First-principles data

crystal; symmetry; method; remark; magnetic moment [μB per formula unit]
Ba3RhO6; C2/m; PBEsol+SOC; not the ground state; 2.92
YPaO4; I41/amd; r²SCAN; -; 0.00
Al2 As5 Ba2 Fe2 Li4 P1; Pmm2; r²SCAN; -; 0.00
La2Tc3O9 (lanthanum technetium oxide); I23; HSE06; -; 0.00
intermetallic MnFePtNi; Cmmm; r²SCAN; another spin order may be lower; 7.28
thallium(I) perrhenate (TlReO4); Pnma; r²SCAN; -; 0.00
KCuMnSe2; I-4m2; r2SCAN+rVV10; -; 0.00
Sc2Ir5Ge (scandium iridium germanide); Pbam; r²SCAN; -; 0.00
B20 manganese silicide; -; AM05; -; 0.95
Ag13 Cu4 I15 Te3; Pmm2; r2SCAN+rVV10; -; 0.00
lithium scandium oxide (LiScO2); R-3m; r²SCAN; -; 0.00
monticellite (calcium magnesium orthosilicate); -; r²SCAN; -; 0.00